First-principles data

| formula | space group | case | method | electron effective mass [m_e] |
|---|---|---|---|---|
| Sr₄CoNbO₈ | #65 | - | r2SCAN+U | 0.63 |
| YWN₃ | #6 | - | DFT-r2SCAN | 0.38 |
| silver thiogallate | #166 | [11-20]–[1-100] shear strain: +2.25% | DFT-r2SCAN | 0.32 |
| LaBi3Mn8O20 | Pm | - | r2SCAN+U | 4.80 |